When Mn₂Co₃Tl (space group Cmmm, #65) is calculated with HSE06 (remark: doubtful: it relaxed to a cell whose proportions differ from the given one's by over 8%), the unit-cell volume (Z = 2) is 183.4 Å³ and the volume per atom is 15.28 Å³.

When Al₃PAs₂ (space group P3m1, #156) is calculated with PET-MAD-S 1.6 (machine-learned potential), the unit-cell volume is 132.6 Å³, the number of atoms in the cell is 6 and the volume per atom is 22.10 Å³.